Computed values

| crystal | space group | case | theory | result |
|---|---|---|---|---|
| BaAg2SiSe4 | I-42m | +0.5% biaxial strain in the (001) plane | MS-B86bl | strain energy per atom 0.266 meV per atom; mean biaxial stress (tension positive) 0.328 GPa |
| La$_{3}$Mg$_{2}$Sb$_{3}$O$_{14}$ | R$\bar{3}$m | - | HSE | ε$_{inf}$ 3.73; RI 1.93; linear birefringence 0.001; below-gap reflectance 0.101; α$_{e}$ 32.7 Å³ per formula unit |